Within optB88-vdW, tetragonal Ru$_4$Zn$_2$GaGe in #123 is found to have a unit cell volume (Z = 1) of 110.2 Å³.

Within LDA, monoclinic KAgZn$_3$S$_2$O$_2$ in #8 is found to have a unit cell volume (18 atoms) of 287.2 Å³.

Within Stillinger-Weber (force field), zinc-blende HgTe is found to have a unit cell volume (8 atoms) of 269.6 Å³.

Within r2SCAN+rVV10, monoclinic Bi$_2$WO$_6$ in #12 is found to have a unit cell volume (36 atoms) of 491.8 Å³ and a volume per atom of 13.66 Å³.

rhombohedral lutetium yttrium aluminum oxide (LuYAl₂O₆) in No. 155 was studied in PET-MAD-S 1.6+D3(BJ) (machine-learned potential), where its unit cell volume (hexagonal axes) equals 296.6 Å³, its number of atoms in the cell equals 30 and its volume per atom equals 9.886 Å³.

trigonal Rb$_2$LiIrBr$_6$ in #164 was studied in vdW-DF2, where its unit cell volume equals 320.3 Å³ and its number of atoms in the cell equals 10.

Within r2SCAN+rVV10, rhombohedral Sr$_3$Ag$_5$ in #166 is found to have a unit cell volume (hexagonal axes, Z = 6) of 1367 Å³.

monoclinic TeSO$_4$ in #15 was studied in rev-vdW-DF2, where its unit cell volume (24 atoms) equals 446.8 Å³.